- Ta3B2 (100) deposited on AlInAs2 (100) [zincblende (110)]: r²SCAN+rVV10 with HSE06 band edges (remark: this method failed a lab check: a barrier's change between two metals on one substrate) n-type SBH 0.39 eV, p-type SBH 1.01 eV
- tetragonal NiPtHfO6 (space group P4_2nm): r²SCAN+U averaged Ni self-IFC 204 N/m, averaged Pt self-IFC 732 N/m, averaged Hf self-IFC 232 N/m, averaged O self-IFC 215 N/m
- triclinic C34H28O2 (space group P-1): r²SCAN+rVV10 principal EFG component Vzz at the O site -17.7 ×10²¹ V/m², electric field gradient asymmetry η at the oxygen nucleus 0.28, magnitude of the O quadrupole coupling constant 11.0 MHz, highest-frequency O NQR line 3.24 MHz
- wurtz-kesterite Li2ZnGeSe4, Br on the Se site (site 3 of 4), 1 in 16: r²SCAN+rVV10 total spin magnetic moment of the cell 1 μB, maximum local spin moment 0.239 μB
- SbN2Te2 (space group C2/m): r²SCAN+rVV10 average Bader volume per Sb atom 23.0 Å³, average Bader volume per N atom 19.2 Å³, average Bader volume per Te atom 41.7 Å³
- Sc3Pt2Zn3 (space group P-62m): DFT (r2SCAN) magnitude of the Zn quadrupole coupling constant 18.4 MHz, highest-frequency Zn NQR line 5.26 MHz
- Y4C5 (100)/ZnSe (110) interface: r²SCAN+rVV10 (remark: this method failed a lab check: work of separation) work of separation 1.02 J/m²
- orthorhombic InGa2Al (space group Pmmm): DFT (r2SCAN) PDOS(EF) of indium 5s orbitals per eV per atom of In 0.086, PDOS(EF) of indium 5p orbitals per eV per atom of In 0.34, PDOS(EF) of gallium 4s orbitals per eV per atom of Ga 0.097, PDOS(EF) of gallium 4p orbitals per eV per atom of Ga 0.29, PDOS(EF) of aluminum 3p orbitals per eV per atom of Al 0.17
- triclinic C13H19NO2 (space group P-1): r²SCAN + SOC SOC-corrected r2SCAN band gap 3.37 eV
- Rb4CdCl6 (space group R-3c): r²SCAN+rVV10 vibrational Helmholtz free energy at 50 K 20 meV per atom, vibrational Helmholtz free energy at 100 K 13 meV per atom, vibrational Helmholtz free energy at 200 K -15 meV per atom, vibrational Helmholtz free energy at 298 K -55 meV per atom, vibrational Helmholtz free energy at 600 K -221 meV per atom, vibrational Helmholtz free energy at 1000 K -501 meV per atom
- monoclinic CuCrHfS4 (space group P2_1/m): DFT (r2SCAN) Cu magnetic moment -0.04 μB, Cr magnetic moment 2.77 μB
- LaAsTe (001)/Rb3AuO (110) interface: r²SCAN+rVV10 work of separation 1.24 J/m², d_min (film–substrate) 2.05 Å
- rhombohedral Hf3Fe8Zn (space group R3m): DFT (r2SCAN) mean Bader effective charge QB of Hf 1.38 e, mean Bader effective charge QB of Fe -0.51 e, mean Bader effective charge QB of Zn -0.08 e
- HfRu (110)/SrAu2O4 (112) interface: r²SCAN+rVV10 d_min (film–substrate) 1.91 Å, dipole potential step across the interface -2.06 eV
- hexagonal La2O3 (space group P-3m1), Al on La's site next to interstitial H: hybrid DFT (HSE06) pairing energy for Fermi level at the host's own trapped hole's level (positive if bound) 0.42 eV, pairing energy for EF = Ev + Eg/2 (positive if bound) 0.85 eV, pairing energy for n-type limit, EF = Ec (positive if bound) -0.17 eV, pairing energy for neutral pair from neutral constituents (positive if bound) 1.11 eV
- SrSnSeS (space group Pmm2): r²SCAN+rVV10 me* 0.28 m₀